Computed values

## orthorhombic La2Te5 (Cmcm), (010) slab, 2 Te termination above La
r²SCAN+rVV10 results
γ_surf: 0.18 J/m2

## cubic In3Mg (Pm-3m), (111) slab, In3Mg termination above In3Mg
DFT (r2SCAN) results
γ_surf: 0.41 J/m2

## hexagonal SnPd (P63/mmc), (11-20) slab, slab thickness = 8.1 Å
r²SCAN+SOC results
remark: doubtful: it includes the strain energy of another functional's geometry
γ_surf: 1.10 J/m2

## Cd4HgTe5 (Cm), (010) surface, 6.9 Å film
DFT (r2SCAN) results
γ_surf: 0.26 J/m2

## rhombohedral GaZr2C (R-3m), (10-14) slab, Zr termination above GaC
DFT (r2SCAN) results
γ_surf: 1.59 J/m2

## rhombohedral Rh3ScSi7 (R-3c), (0001) slab, a half layer of Sc termination above 3 Si
DFT (r2SCAN) results
γ_surf: 1.59 J/m2

## cryolite-type GaNa3F6, (010) slab, F termination above F
DFT (r2SCAN) results
γ_surf: 0.57 J/m2

## monoclinic BiAg5O4 (P21/c), (10-1) slab, a half layer of Ag termination above O, O, Ag2Bi, Ag2O4, Ag2Bi, O, O, 4 Ag and O
DFT (r2SCAN) results
γ_surf: 0.66 J/m2

## hexagonal Co3Ir (P-6m2), (11-20) slab, slab thickness = 6.4 Å
DFT (PBEsol) results
γ_surf: 2.87 J/m2

## orthorhombic Al3Au2AgO6 (Cmcm), (010) slab
DFT (r2SCAN) results
γ_surf: 1.07 J/m2

## tetragonal NiW3Ti2 (P4/mmm), (001) slab, spin-unpolarized
r²SCAN+rVV10 results
γ_surf: 2.58 J/m2

## orthorhombic In4PtSr (Cmcm), (112) slab, In termination above Pt
DFT (r2SCAN) results
γ_surf: 0.73 J/m2

## monoclinic ZrO2 (P21/c), (11-1) slab
r²SCAN+rVV10 results
γ_surf: 1.37 J/m2
experimental value: ZrO2 (monoclinic, P21/c): mean surface energy = 1.9 J/m² (surface enthalpy, derived from calorimetric data)

## orthorhombic Al2Fe3Si4 (Cmcm), (150) slab, spin-unpolarized
DFT (r2SCAN) results
γ_surf: 1.98 J/m2

## hexagonal CuIr2B (P63/mmc), (20-21) slab
DFT (r2SCAN) results
γ_surf: 2.20 J/m2

## triclinic Ag23KS8F8 (P1), (011) slab
DFT (r2SCAN) results
γ_surf: 0.36 J/m2